Calculated properties

formula; space group; system; method; result; expt.
Na15Sn4ReO18F2; No. 2; -; r2SCAN+rVV10; formation energy -2.03 eV/atom; -
Ca4Ti4O11; No. 6; -; r²SCAN; Curie Weiss temperature -56 K; -
La2Ni3PtGa4; No. 115; -; r²SCAN; states at the Fermi level 0.67 per eV per atom; -
anti-post-perovskite V3PN; -; (001) face, terminated by VP over V; r²SCAN; work function 4.05 eV; -
RbNa2SbBr6; No. 146; -; r2SCAN+rVV10 shifted to the HSE06 gap; "refractive index at 589 nm (across c) 2.04; refractive index at 589 nm (along c) 2.03"; -
SrHfO3/NaTaO3 heterojunction, (001) orientation, at the in-plane lattice constant of BaTi0.75Ge0.25O3; -; -; a dielectric-dependent hybrid+SOC; "hole barrier from the first layer into the second -0.232 eV; calculated first layer's gap 6.293 eV; calculated second layer's gap 4.100 eV"; -
BiCuZrS4; Imma; -; HSE06+SOC; "undoped conductivity over relaxation time (600 K) 0.00084 ×10¹⁸ per Ω m s; undoped conductivity over relaxation time (900 K) 0.028 ×10¹⁸ per Ω m s"; -
rock-salt CdS; Fm-3m; (100) surface, ending in CdS over CdS, from the bulk band edges; r²SCAN; surface ionization energy 5.47 eV; CdS (P63mc): surface ionisation energy 7.21 eV